We ran r2SCAN on LaZn3Si (space group P4mm) and found that its basal-plane ρ$_{e}$-ph at 300 K is 33.26 μΩ·cm, its phonon-limited resistivity along the c axis at 300 K is 28.45 μΩ·cm, its electron-phonon coupling parameter is 0.547 and its electron mean free path at 300 K is 8.164 nm.
When FeNi2Ir (space group P4/mmm) is calculated with r2SCAN, the interband ε$_{2}$ at 0.5 eV is 47, the interband ε$_{2}$ at 0.75 eV is 41, the interband ε$_{2}$ at 1 eV is 53, the interband ε$_{2}$ at 1.25 eV is 40, the interband ε$_{2}$ at 1.5 eV is 40 and the interband ε$_{2}$ at 2 eV is 35.
When Be$_{2}$MgS$_{5}$Zn$_{2}$ (space group No. 160) (-3% biaxial strain in the (10-10) plane) is calculated with PBEsol, the hole effective mass (harmonic mean over directions) is 0.517 m_0, the strain energy is 15.88 meV atom⁻¹ and the average in-plane normal stress (+ tensile, − compressive) is -4.752 GPa.
When Zn0.3125Cd0.6875Se/Hg0.125Zn0.375Mg0.5Se on InP(001) is calculated with HSE06 with spin–orbit coupling, the conduction band lineup (Hg$_{0.125}$Zn$_{0.375}$Mg$_{0.5}$Se measured from Zn$_{0.3125}$Cd$_{0.6875}$Se) is 0.475 eV, the valence band lineup (Zn$_{0.3125}$Cd$_{0.6875}$Se measured from Hg$_{0.125}$Zn$_{0.375}$Mg$_{0.5}$Se) is 0.272 eV, the theoretical E$_{g}$(Zn$_{0.3125}$Cd$_{0.6875}$Se) is 1.56 eV and the theoretical E$_{g}$(Hg$_{0.125}$Zn$_{0.375}$Mg$_{0.5}$Se) is 2.30 eV.